Simulation summary

Q: What does r²SCAN give for Li4ZnBeO4 (C2)?
A: The conventional cell volume is 181.0 Å³ and the number of atoms in the cell is 20.

Q: What does PET-OMat-S (machine-learned potential) give for trigonal BaLaGa$_{2}$Ge$_{2}$ (#164)?
A: The unit cell volume is 156.8 Å³, the number of formula units Z is 1 and the volume per atom is 26.14 Å³.

Task: estimate the HSE06+D3 result for paraguanajuatite (Bi$_{2}$Se$_{3}$).
Answer: unit cell volume (hexagonal axes) 436.7 Å³, number of atoms in the cell 15 and volume per atom 29.11 Å³

Q: What does r²SCAN give for tetragonal WIr$_{8}$ (#139)?
A: The cell volume V is 258.3 Å³ and the number of atoms in the cell is 18.

Task: estimate the GGA-PBEsol result for ilmenite-type CuVO$_{3}$ (#148).
Answer: cell volume V (hexagonal axes, Z = 6) 291.3 Å³ and volume per atom 9.712 Å³

Q: What does HSE12s give for monoclinic In$_{4}$PN$_{2}$Sb (#6)?
A: The volume of the conventional unit cell is 170.7 Å³ and the number of atoms in the cell is 8.

Q: What does r2SCAN+rVV10 give for monoclinic Li$_{5}$Sb$_{4}$ (#12)?
A: The unit cell volume is 389.2 Å³ and the number of atoms in the cell is 18.

Q: What does HSE06 give for monoclinic HgBe$_{2}$Te$_{3}$ (#9)?
A: The conventional cell volume is 622.3 Å³ and the number of atoms in the cell is 24.

Q: What does r2SCAN+rVV10 give for KAlTe2 (C2/c)?
A: The unit cell volume is 2250 Å³ and the number of formula units Z is 16.

Task: estimate the revPBE result for L12-ordered Fe$_{3}$Pd.
Answer: volume of the unit cell (Z = 1) 53.01 Å³

Task: estimate the LDA result for monoclinic BeCd$_{4}$Zn$_{3}$Se$_{8}$ (#6).
Answer: unit cell volume (Z = 1) 375.4 Å³ and volume per atom 23.46 Å³

Task: estimate the r2SCAN+rVV10 result for Hf2SnO6 (Pbcn).
Answer: volume of the conventional unit cell (36 atoms) 433.4 Å³

Task: estimate the PET-OMat-S (machine-learned potential) result for GeSi2 (I4/mmm).
Answer: cell volume V 101.0 Å³, number of atoms in the cell 6 and volume per atom 16.84 Å³

Q: What does r²SCAN give for monoclinic In$_{3}$Ga$_{2}$P$_{5}$ (#5)?
A: The unit cell volume is 467.3 Å³ and the number of formula units Z is 2.

Q: What does TM give for Heusler NbCo$_{2}$Al?
A: The unit cell volume is 206.6 Å³, the number of atoms in the cell is 16 and the volume per atom is 12.91 Å³.

Q: What does r2SCAN+D3 give for rhombohedral NbAs$_{2}$S$_{2}$ (#166)?
A: The cell volume V (hexagonal axes, 15 atoms) is 314.8 Å³.

Task: estimate the vdW-DF-C09 result for ilmenite-type LiNbO$_{3}$ (#148).
Answer: cell volume V (hexagonal axes, 30 atoms) 331.8 Å³

Q: What does SevenNet-0 (machine-learned potential) give for monoclinic Co$_{3}$Pd$_{2}$ (#12)?
A: The cell volume is 130.0 Å³ and the number of atoms in the cell is 10.

Q: What does SevenNet-0 (machine-learned potential) give for hexagonal LaH$_{3}$O$_{3}$ (#173) (remark: doubtful)?
A: The unit cell volume is 146.0 Å³, the number of formula units Z is 2 and the volume per atom is 10.43 Å³.

Q: What does PBE+U give for tetragonal GdRh$_{4}$B$_{4}$ (#137)?
A: The unit-cell volume is 213.5 Å³ and the number of formula units Z is 2.

Task: estimate the SevenNet-0 (machine-learned potential) result for tetragonal CdMnSi (#129) (remark: not the ground state; doubtful: it relaxed to a cell whose proportions differ from the given one's by over 8%).
Answer: cell volume (Z = 2) 100.6 Å³

Q: What does PET-OMat-S+D3(BJ) (machine-learned potential) give for hexagonal Ga$_{2}$SeS (#187)?
A: The unit-cell volume is 184.3 Å³ and the number of formula units Z is 2.

Q: What does CHGNet 0.3.0 (machine-learned potential) give for GeTeF6 (R-3)?
A: The unit-cell volume (hexagonal axes) is 435.8 Å³, the number of atoms in the cell is 24 and the volume per atom is 18.16 Å³.

Q: What does r²SCAN give for triclinic Zn$_{8}$Ga$_{4}$TaSb$_{3}$N$_{16}$ (#1)?
A: The conventional cell volume (Z = 1) is 397.4 Å³ and the volume per atom is 12.42 Å³.

Task: estimate the PET-OMAD-S (machine-learned potential) result for monoclinic NbW$_{5}$ (#12).
Answer: unit cell volume 191.8 Å³ and number of atoms in the cell 12

Q: What does r²SCAN give for cubic Zn$_{3}$P$_{2}$ (#206)?
A: The unit cell volume is 1458 Å³ and the number of formula units Z is 16.

Q: What does r2SCAN+rVV10 give for tetragonal CuHgBeGaTe$_{4}$ (#82)?
A: The cell volume V is 436.8 Å³, the number of formula units Z is 2 and the volume per atom is 27.30 Å³.

Task: estimate the PET-OMAD-S (machine-learned potential) result for hexagonal ordered Na$_{0.75}$Li$_{0.25}$S (#187).
Answer: unit cell volume (8 atoms) 164.1 Å³

Q: What does GGA-PBEsol give for rhombohedral Ta$_{3}$MoS$_{6}$ (#146)?
A: The cell volume V (hexagonal axes, 30 atoms) is 514.5 Å³.

Task: estimate the r2SCAN+rVV10 result for KPt2Zn (R-3m).
Answer: conventional cell volume (hexagonal axes) 298.4 Å³ and number of formula units Z 3

Task: estimate the GFN1-xTB (tight binding) result for Ga4PAs3 (Amm2).
Answer: cell volume 377.9 Å³, number of formula units Z 2 and volume per atom 23.62 Å³

Q: What does OFR2 give for trigonal VNbMo$_{4}$ (#164)?
A: The unit cell volume (Z = 1) is 92.24 Å³.